Computed values

With r2SCAN, we obtain for CaZnO₂ in No. 166 a unit cell volume (hexagonal axes) of 277.8 Å³ and a number of atoms in the cell of 24. With GFN1-xTB (tight binding), we obtain for Ge₃C in No. 186 a unit cell volume (8 atoms) of 148.6 Å³. Calculations on Ga₃BP₄ in No. 25 with GFN1-xTB (tight binding) yield a unit cell volume (8 atoms) of 157.8 Å³. Calculations on LiNbO3-type ZnSnO₃ in No. 161 with r2SCAN yield a volume of the unit cell (hexagonal axes, 30 atoms) of 337.2 Å³. Calculations on BaCaTiSe₄ in No. 11 with PBEsol yield a unit cell volume (14 atoms) of 392.2 Å³. With rev-vdW-DF2, we obtain for Y₄RuZn₃ in No. 123 a unit cell volume of 172.3 Å³ and a number of atoms in the cell of 8. With r2SCAN+rVV10, we obtain for stannite Cu₂HgSiTe₄ a unit cell volume (16 atoms) of 440.6 Å³. With PBE, we obtain for B2 HfRu a unit cell volume (Z = 1) of 34.17 Å³. Calculations on GeC3 in P-4m2 with LDA yield a unit cell volume of 33.03 Å³, a number of formula units Z of 1 and a volume per atom of 8.258 Å³. Calculations on CsKMgPb in No. 11 with PET-OMAD-S (machine-learned potential) yield a unit cell volume of 342.8 Å³ and a number of atoms in the cell of 8. With r2SCAN, we obtain for CsRh₂Cd₄ in No. 123 a volume of the unit cell of 193.5 Å³ and a number of formula units Z of 1. With PBEsol, we obtain for Ta₂CuAgAl₂ in No. 12 a unit cell volume of 181.1 Å³, a number of atoms in the cell of 12 and a volume per atom of 15.09 Å³.